Simulation summary

At the r2SCAN+rVV10 level, NaSn₂As₂ (R-3m) shows a unit-cell volume (hexagonal axes) of 381.5 Å³ and a number of atoms in the cell of 15.
At the r2SCAN level, Ni3IrPt6B (Cmcm) shows a unit-cell volume (Z = 4) of 592.7 Å³ and a volume per atom of 13.47 Å³.